Computed values

PdSeICl (space group P1̄, #2) by rev-vdW-DF2 -> unit cell volume 207.1 Å³, number of atoms in the cell 8
SbI3 (space group P63) by revTPSS -> volume of the conventional unit cell (Z = 2) 370.6 Å³, volume per atom 46.32 Å³
ordered Mg₀.₂₅Cd₀.₂₅Hg₀.₅Se (space group P4mm, #99) by GGA-PBEsol -> volume of the conventional unit cell 179.2 Å³, number of atoms in the cell 8
HfSiC₂ (space group P3m1, #156) by PET-OMat-S (machine-learned potential) -> volume of the unit cell (Z = 3) 156.9 Å³, volume per atom 13.07 Å³